DFT results

[LDA] Al2Ga3InN6(10-10) surface (space group No. 157), slab thickness = 14.5 Å (remark: doubtful: it includes the strain energy of another functional's geometry): E_surf = 2.23 J/m^2
[r²SCAN] N3WY(001) surface (space group No. 15), slab thickness = 11.6 Å: E_surf = 1.73 J/m^2
[r²SCAN] β-strontium disilicide(112) surface, top layer Si, then Sr: E_surf = 0.62 J/m^2
[EAM (force field)] AuZr(110) surface (space group No. 123), slab thickness = 10.7 Å: E_surf = 1.18 J/m^2
[r²SCAN] Heusler HfInPd2(110) surface, top layer HfInPd2, then HfInPd2: E_surf = 1.47 J/m^2
[r²SCAN] Nb10Si7(0001) surface (space group No. 162), top layer half a layer of Nb2Si, then 3 Si: E_surf = 2.17 J/m^2
[r²SCAN] Hf3MnFe8 (space group P3m1), (01-13) surface: E_surf = 2.50 J/m^2
[r²SCAN+rVV10] Cs2Ge2Pt(041) surface (space group No. 63) (remark: perhaps lowered by a distortion): E_surf = 0.30 J/m^2
[PET-OMAD-S (machine-learned potential)] LaN2(110) surface (space group No. 225), slab thickness = 8.1 Å: E_surf = -1.04 J/m^2
[r²SCAN] ZnMn4O8 (space group R-3m), (0001) surface, ending in half a plane of Zn over 4 O: E_surf = 0.65 J/m^2
[r²SCAN] As3KMn4(001) surface (space group No. 123) (remark: may be polar): E_surf = 0.69 J/m^2
[r²SCAN] Au2TaSbO6 (space group C2/m), (010) surface: E_surf = 0.86 J/m^2
[GGA-PBEsol] BaCoNiP2(100) surface (space group No. 119), slab thickness = 3.8 Å: E_surf = 1.11 J/m^2
[GGA-PBEsol] Hf3NO(012) surface (space group No. 70): E_surf = 1.83 J/m^2
[r²SCAN] Ge2RuSc(100) surface (space group No. 55), top layer 2 Sc, then ScGe2: E_surf = 1.39 J/m^2
[r²SCAN] AlGeV6(201) surface (space group No. 200): E_surf = 2.29 J/m^2